We ran DFT-r2SCAN on cubic strontium yttrium oxide SrY₂O₄ [Fd3̄m] and found that its lattice vibrational entropy at 50 K is 9.8 J/(mol K), its lattice vibrational entropy at 100 K is 37.8 J/(mol K), its lattice vibrational entropy at 200 K is 101.5 J/(mol K), its lattice vibrational entropy at 298 K is 154.7 J/(mol K), its lattice vibrational entropy at 600 K is 265.3 J/(mol K) and its lattice vibrational entropy at 1000 K is 351.4 J/(mol K). When orthorhombic yttrium iron oxide Y₃FeO₆ [Cmc2₁] is calculated with r2SCAN+U, the lattice vibrational entropy at 50 K is 9 J/(mol K), the lattice vibrational entropy at 100 K is 43 J/(mol K), the lattice vibrational entropy at 200 K is 125 J/(mol K), the lattice vibrational entropy at 298 K is 196 J/(mol K), the lattice vibrational entropy at 600 K is 349 J/(mol K) and the lattice vibrational entropy at 1000 K is 471 J/(mol K). When monoclinic lithium niobium oxide LiNb₃O₈ [P2₁/c] is calculated with DFT-r2SCAN, the lattice vibrational entropy at 50 K is 11 J/(mol K), the lattice vibrational entropy at 100 K is 46 J/(mol K), the lattice vibrational entropy at 200 K is 136 J/(mol K), the lattice vibrational entropy at 298 K is 216 J/(mol K), the lattice vibrational entropy at 600 K is 392 J/(mol K) and the lattice vibrational entropy at 1000 K is 538 J/(mol K). When orthorhombic barium lanthanum sulfide BaLa₂S₄ [Pnma] is calculated with r2SCAN+rVV10, the lattice vibrational entropy at 50 K is 28.7 J/(mol K), the lattice vibrational entropy at 100 K is 86.8 J/(mol K), the lattice vibrational entropy at 200 K is 181.3 J/(mol K), the lattice vibrational entropy at 298 K is 245.0 J/(mol K), the lattice vibrational entropy at 600 K is 363.3 J/(mol K) and the lattice vibrational entropy at 1000 K is 451.5 J/(mol K).